Calculated properties

At the r²SCAN+rVV10 level, monoclinic Rb₃LuI₆ (space group C2) shows a unit-cell volume (20 atoms) of 1007 Å³.
According to PET-OMat-S (machine-learned potential), CuPt-ordered Ga₂AsSb has a volume of the unit cell (hexagonal axes) of 322.9 Å³ and a number of formula units Z of 3.